{"compound": "NiBe16Si16As32", "space_group": "P2", "method": "DFT (r2SCAN)", "unit cell volume (65 atoms) [Å³]": 1216}